First-principles data

At the r²SCAN+rVV10 level, Ba3LaZr2Ti2N8 (Pm) shows a volume of the unit cell of 522.6 Å³ and a number of formula units Z of 2.

According to MACE-MPA-0 (machine-learned potential), Zr6C5O (C2/m) has a volume of the unit cell of 313.8 Å³ and a number of atoms in the cell of 24.

According to HSE06 hybrid DFT, Cs4TeO5 (I4) has a volume of the unit cell of 489.6 Å³, a number of formula units Z of 2 and a volume per atom of 24.48 Å³.

According to DFT (PBE), Li2SrTa2S7 (I4/mmm) has a volume of the unit cell (Z = 2) of 500.6 Å³.

At the r2SCAN meta-GGA level, RbK2BN2 (I4/mmm) shows a volume of the unit cell of 243.6 Å³, a number of formula units Z of 2 and a volume per atom of 20.30 Å³.

At the HSE06 hybrid DFT level, CdHgZn2Te2Se2 (P1) shows a volume of the unit cell of 230.9 Å³ and a number of atoms in the cell of 8.

At the MACE-MPA-0 (machine-learned potential) level, Ba2SrTi3O9 (Cmm2) shows a volume of the unit cell of 391.1 Å³ and a number of formula units Z of 2.

According to r2SCAN meta-GGA, AuInSe2 (I-42d) has a volume of the unit cell of 442.4 Å³ and a number of atoms in the cell of 16.

At the r2SCAN meta-GGA level, cubic KBH4 (F-43m) shows a volume of the unit cell of 290.4 Å³ and a number of formula units Z of 4.

According to r²SCAN+rVV10, LaCN2F (P2_1/m) has a volume of the unit cell of 132.8 Å³ and a number of atoms in the cell of 10.

At the DFT-LDA level, CdO (P6_3/m) shows a volume of the unit cell of 226.6 Å³ and a number of atoms in the cell of 12.

According to DFT (PBEsol), Pt2B (P6_3/mmc) has a volume of the unit cell (Z = 2) of 75.26 Å³ and a volume per atom of 12.54 Å³.